| formula | space group | functional | cell volume [Å³] | number of atoms in the cell | volume per atom [Å³] |
|---|---|---|---|---|---|
| Al$_{3}$N$_{8}$Ta$_{3}$ | Pm | DFT (r2SCAN) | 185.8 | 14 | 13.27 |